formula & space group & theory & remark & result \\
\hline
BaSrZnP2 & Cmc21 & SevenNet-l3i5 (machine-learned potential) & - & volume of the unit cell (20 atoms) 548.8 Å³ \\
Mg4MnSe2Te3 & Imm2, #44 & PBEsol & not the ground state & volume of the unit cell 594.1 Å³; number of formula units Z 2; volume per atom 29.70 Å³ \\
L12 NbZn3 & Pm-3m & SevenNet-0 (machine-learned potential) & - & volume of the unit cell (Z = 1) 61.50 Å³ \\
Sr2CuO2Br & R-3m, #166 & PBEsol & - & volume of the unit cell (hexagonal axes, 18 atoms) 390.1 Å³ \\
Cs2MgPbAs2 & P-4m2, #115 & PBEsol & - & volume of the unit cell 202.5 Å³; number of formula units Z 1 \\
TaWMoIr & F-43m & PBEsol & - & volume of the unit cell 249.9 Å³; number of formula units Z 4 \\
InAl2Sb3 & Cmc21 & r²SCAN+rVV10 & - & volume of the unit cell 739.4 Å³; number of formula units Z 4; volume per atom 30.81 Å³ \\
CuInO2 & C2, #5 & MACE-MPA-0 (machine-learned potential) & doubtful: it relaxed to a cell whose proportions differ from the given one's by over 8% & volume of the unit cell 235.6 Å³; number of formula units Z 4 \\
AlF3 & P-1, #2 & r2SCAN & - & volume of the unit cell (Z = 8) 360.0 Å³ \\
Sr2CrRuO6 & Pmma, #51 & r²SCAN+U & - & volume of the unit cell (Z = 2) 235.8 Å³; volume per atom 11.79 Å³ \\
Zn2TiPbO6 & R3, #146 & N12 & - & volume of the unit cell (hexagonal axes, Z = 3) 334.0 Å³; volume per atom 11.13 Å³ \\
Th2Se3S3 & Pm, #6 & r²SCAN+D3(BJ) & - & volume of the unit cell 220.2 Å³; number of formula units Z 1 \\
TiNb & Cmmm, #65 & MACE-MPA-0 (machine-learned potential) & - & volume of the unit cell (Z = 2) 70.31 Å³; volume per atom 17.58 Å³ \\
2H delafossite CuCrO2 & - & r²SCAN+U & - & volume of the unit cell (8 atoms) 87.20 Å³; volume per atom 10.90 Å³ \\
MgCoIrSn & F-43m, #216 & PBEsol & - & volume of the unit cell (16 atoms) 236.7 Å³ \\
cubic perovskite PbSnO3 & - & r2SCAN & - & volume of the unit cell (5 atoms) 67.96 Å³; volume per atom 13.59 Å³ \\
InGa5P3Sb3 & P3m1, #156 & MS1 & - & volume of the unit cell (12 atoms) 307.1 Å³; volume per atom 25.59 Å³ \\
Hf4ZnC3 & P63/mmc, #194 & r2SCAN & - & volume of the unit cell (Z = 2) 230.3 Å³ \\
SrLuAuS3 & Cmcm, #63 & HSE06 & - & volume of the unit cell (Z = 4) 537.1 Å³ \\
NiSiGe & F-43m, #216 & PET-OMat-S (machine-learned potential) & - & volume of the unit cell 174.1 Å³; number of atoms in the cell 12; volume per atom 14.51 Å³ \\
Cu2GeSeS2 & Cmc21, #36 & r2SCAN & - & volume of the unit cell 463.7 Å³; number of atoms in the cell 24 \\
WRe4C3 & P-6m2, #187 & PBEsol & - & volume of the unit cell (8 atoms) 88.96 Å³ \\
MgCdTeSe & Cc, #9 & PBEsol & - & volume of the unit cell 483.9 Å³; number of formula units Z 4 \\
TiMo3Ga2C2 & P3m1, #156 & PBEsol & - & volume of the unit cell (Z = 1) 103.9 Å³ \\
Li3YAs2 & P-3m1, #164 & r2SCAN & - & volume of the unit cell 104.8 Å³; number of formula units Z 1 \\
CdGa4Bi4Se & R3m, #160 & BEEF-vdW & - & volume of the unit cell (hexagonal axes) 1016 Å³; number of formula units Z 3 \\
Cs2NbO3F & I4mm & r2SCAN & - & volume of the unit cell 259.3 Å³; number of atoms in the cell 14 \\
NbMo2Ru3 & P-6m2, #187 & PBEsol & - & volume of the unit cell 87.87 Å³; number of formula units Z 1 \\
CsCl-type AgZn & - & r2SCAN & - & volume of the unit cell 31.04 Å³; number of formula units Z 1 \\
Lu3InSe6 & P21/m & r²SCAN+rVV10 & - & volume of the unit cell (20 atoms) 485.4 Å³ \\
Y3SiC & Pm-3m, #221 & PET-OMat-S (machine-learned potential) & - & volume of the unit cell (5 atoms) 110.2 Å³ \\
SrPt2ZnAl & I-4m2, #119 & HSE03 & - & volume of the unit cell (Z = 2) 199.6 Å³ \\